r²SCAN predicts that triclinic Pb4Cu(SO4)2(OH)6 (space group P-1) has a CV at 50 K of 130 J/(mol K), a CV at 100 K of 227 J/(mol K), a CV at 200 K of 354 J/(mol K), a CV at 298 K of 435 J/(mol K), a CV at 600 K of 554 J/(mol K) and a CV at 1000 K of 602 J/(mol K).

r²SCAN+U+rVV10 gives orthorhombic iron tetrachloride (FeCl4) (space group Cmmm) a ΔE_hull of 178 meV/atom, a D(EF) of 0.42 per eV per atom, a Sommerfeld parameter γ from the bare DOS at EF of 5.00 mJ/(mol K²) and a ρ_calc of 2.90 g cm⁻³.

GGA-PBEsol predicts that delta-AuSn (space group P6_3/mmc) has a standard entropy at 298.15 K of 97.54 J/(mol K). Measurements on it find a standard entropy of 98.1 J/(mol K) (hexagonal, 298 K).

r²SCAN gives orthorhombic Sc2ZrCoCu2Al3 (space group Amm2) a ΔE_hull of 31 meV/atom, an atomization energy per atom of 4.59 eV per atom, a D(EF) of 0.75 per eV per atom, a Sommerfeld parameter γ from the bare DOS at EF of 15.93 mJ/(mol K²) and a ρ_calc of 5.07 g cm⁻³.

r²SCAN gives orthorhombic Sr2Au5Al3 (space group Ibam) a ΔE_hull of 48 meV/atom, an atomization energy per atom of 3.82 eV per atom, a D(EF) of 0.39 per eV per atom, a Sommerfeld parameter γ from the bare DOS at EF of 9.1 mJ/(mol K²), a ρ_calc of 9.55 g cm⁻³ and a ΔHf (incl. SOC) of -0.690 eV per atom.

r²SCAN+rVV10 predicts that orthorhombic diphosphorus trisulfide (P2S3) (space group Pmn2_1) has a 50 K vibrational entropy of 15.5 J/(mol K), a 100 K vibrational entropy of 42.0 J/(mol K), a 200 K vibrational entropy of 92.0 J/(mol K), a 298 K vibrational entropy of 131.0 J/(mol K), a 600 K vibrational entropy of 210.5 J/(mol K) and a 1000 K vibrational entropy of 272.5 J/(mol K).

r²SCAN gives Ba3In3Sn8 (space group Immm) a ΔE_hull of 91 meV/atom, an atomization energy per atom of 3.20 eV per atom, a D(EF) of 0.37 per eV per atom, a Sommerfeld parameter γ from the bare DOS at EF of 12.3 mJ/(mol K²), a ρ_calc of 6.36 g cm⁻³ and a ΔHf (incl. SOC) of -0.383 eV per atom.

r²SCAN gives orthorhombic Ca2Ir3Ga5 (space group Ibam) a ΔE_hull of 0.0 meV/atom, an atomization energy per atom of 4.64 eV per atom, a D(EF) of 0.49 per eV per atom, a Sommerfeld parameter γ from the bare DOS at EF of 11.5 mJ/(mol K²), a ρ_calc of 9.26 g cm⁻³ and a ΔHf (incl. SOC) of -0.656 eV per atom.

PBEsol+DMFT predicts that NbIrNi4 (space group F-43m) has a Sommerfeld coefficient of 28.386 mJ/(mol K²).

PET-OMat, harmonic, at constant volume, on a structure that the potential relaxed and DFT didn't predicts that orthorhombic Gd2RuO5 (space group Pnma) has a constant-volume heat capacity CV at 298 K (MLIP, harmonic approximation) of 164.8 J/(mol K).

r²SCAN predicts that orthorhombic TiRh (space group Cmcm) has a ΔE_hull of 0.0 meV/atom, an atomization energy per atom of 5.88 eV per atom, a D(EF) of 0.49 per eV per atom, a Sommerfeld parameter γ from the bare DOS at EF of 2.32 mJ/(mol K²) and a ρ_calc of 8.30 g cm⁻³. Measurements on TiRh (phase not stated) find a Sommerfeld coefficient of 4.92 mJ/(mol K²) (low-temperature specific heat) and a density of 8.31 g/cm³.

PBEsol+DMFT predicts that orthorhombic CoNi (space group Pnma) has a Sommerfeld coefficient of 51.60 mJ/(mol K²).

r²SCAN predicts that Ag2Ga4Al3 (space group C2/m) has a ΔE_hull of 79 meV/atom, an atomization energy per atom of 3.04 eV per atom, a D(EF) of 0.30 per eV per atom, a Sommerfeld parameter γ from the bare DOS at EF of 6.39 mJ/(mol K²) and a ρ_calc of 5.95 g cm⁻³.

r²SCAN predicts that rhombohedral CuInCr4S8 (space group R3m) has a ΔE_hull of 111 meV/atom, an atomization energy per atom of 4.00 eV per atom, a D(EF) of 0.31 per eV per atom, a Sommerfeld parameter γ from the bare DOS at EF of 10.4 mJ/(mol K²) and a ρ_calc of 4.12 g cm⁻³.

r²SCAN gives uklonskovite (NaMg(SO4)F·2H2O) a CV at 50 K of 34 J/(mol K), a CV at 100 K of 88 J/(mol K), a CV at 200 K of 160 J/(mol K), a CV at 298 K of 204 J/(mol K), a CV at 600 K of 269 J/(mol K) and a CV at 1000 K of 301 J/(mol K).

PBEsol+DMFT gives orthorhombic TiTaPt2AlCu3 (space group Pmm2) a Sommerfeld coefficient of 13.392 mJ/(mol K²).

r²SCAN, harmonic, at constant volume predicts that monoclinic SrRh4Si3 (space group P2_1/m) has a molar heat capacity at constant volume at 298 K (harmonic, r²SCAN) of 180.8 J/(mol K).

PBEsol+DMFT predicts that tetragonal Sc4ZrTaCo6 (space group I4/mmm) has a Sommerfeld coefficient of 49.94 mJ/(mol K²).

r²SCAN gives cubic sodium (Na) (space group Im-3m) a ΔE_hull of 0.0 meV/atom, an atomization energy per atom of 1.08 eV per atom, a D(EF) of 0.45 per eV per atom, a Sommerfeld parameter γ from the bare DOS at EF of 1.05 mJ/(mol K²) and a ρ_calc of 1.01 g cm⁻³. In the lab, it shows a cohesive energy of 108 kJ/mol (bcc, 0 K), a Sommerfeld coefficient of 1.38 mJ/(mol K²) (bcc) and a density of 970 kg/m³ (at STP).

r²SCAN gives trigonal Cs3Ag2LaF9 (space group P-3m1) a ΔE_hull of 46 meV/atom, an atomization energy per atom of 4.10 eV per atom, a D(EF) of 0.21 per eV per atom, a Sommerfeld parameter γ from the bare DOS at EF of 7.5 mJ/(mol K²) and a ρ_calc of 5.17 g cm⁻³.

r²SCAN gives hexagonal ordered Mg2PtIn0.5Al0.5 (space group P-6m2) a ΔE_hull of 34 meV/atom, an atomization energy per atom of 3.69 eV per atom, a D(EF) of 0.30 per eV per atom, a Sommerfeld parameter γ from the bare DOS at EF of 2.80 mJ/(mol K²), a ρ_calc of 6.98 g cm⁻³ and a ΔHf (incl. SOC) of -0.652 eV per atom.

r²SCAN predicts that tetragonal Sr2Ag3In4Ga (space group P-4m2) has a ΔE_hull of 36 meV/atom, an atomization energy per atom of 2.83 eV per atom, a D(EF) of 0.42 per eV per atom, a Sommerfeld parameter γ from the bare DOS at EF of 9.9 mJ/(mol K²) and a ρ_calc of 6.77 g cm⁻³.

PBEsol+DMFT predicts that tetragonal CaNiCuSi2 (space group I-4m2) has a Sommerfeld coefficient of 6.525 mJ/(mol K²).

r²SCAN predicts that orthorhombic Zr4Co3Ir (space group Pmmm) has a ΔE_hull of 0.0 meV/atom, an atomization energy per atom of 5.99 eV per atom, a D(EF) of 0.58 per eV per atom, a Sommerfeld parameter γ from the bare DOS at EF of 10.96 mJ/(mol K²), a ρ_calc of 9.00 g cm⁻³ and a ΔHf (incl. SOC) of -0.486 eV per atom.

r²SCAN+rVV10 predicts that trigonal TiMoTe3F (space group P3m1) has a CV at 50 K of 47.4 J/(mol K), a CV at 100 K of 96.0 J/(mol K), a CV at 200 K of 130.8 J/(mol K), a CV at 298 K of 140.4 J/(mol K), a CV at 600 K of 147.0 J/(mol K) and a CV at 1000 K of 148.8 J/(mol K).

r²SCAN predicts that Heusler LuNi2Sn has a ΔE_hull of 40 meV/atom, an atomization energy per atom of 4.70 eV per atom, a D(EF) of 0.59 per eV per atom, a Sommerfeld parameter γ from the bare DOS at EF of 5.56 mJ/(mol K²), a ρ_calc of 10.7 g cm⁻³ and a ΔHf (incl. SOC) of -0.482 eV per atom.

r²SCAN predicts that hexagonal Ca2VIr3 (space group P6_3/mmc) has a ΔE_hull of 0.0 meV/atom, an atomization energy per atom of 5.57 eV per atom, a D(EF) of 0.61 per eV per atom, a Sommerfeld parameter γ from the bare DOS at EF of 8.64 mJ/(mol K²), a ρ_calc of 11.19 g cm⁻³ and a ΔHf (incl. SOC) of -0.535 eV per atom.

r²SCAN predicts that Ca2YMg (space group P4mm) has a ΔE_hull of 54 meV/atom, an atomization energy per atom of 2.50 eV per atom, a D(EF) of 0.88 per eV per atom, a Sommerfeld parameter γ from the bare DOS at EF of 8.32 mJ/(mol K²) and a ρ_calc of 2.30 g cm⁻³.

PBEsol+DMFT predicts that tetragonal Sr2HfNiO6 (space group P4/mmm) (P4/mmm ordering, 33% unlike pairs) has a Sommerfeld coefficient of 4.02 mJ/(mol K²).

r²SCAN gives cubic Sm3Ru4Ge13 (space group Pm-3n) a ΔE_hull of 70 meV/atom, a D(EF) of 0.36 per eV per atom, a Sommerfeld parameter γ from the bare DOS at EF of 17.0 mJ/(mol K²) and a ρ_calc of 8.07 g cm⁻³.

r²SCAN gives orthorhombic La3CO2 (space group Fddd) a ΔE_hull of 0.0 meV/atom, an atomization energy per atom of 6.35 eV per atom, a D(EF) of 0.24 per eV per atom, a Sommerfeld parameter γ from the bare DOS at EF of 3.42 mJ/(mol K²) and a ρ_calc of 6.92 g cm⁻³.

PBEsol+DMFT gives a (100) slab of tetragonal PrTiGe (space group P4/nmm) (thickness t = 8.0 Å) a Sommerfeld coefficient of 10.284 mJ/(mol K²).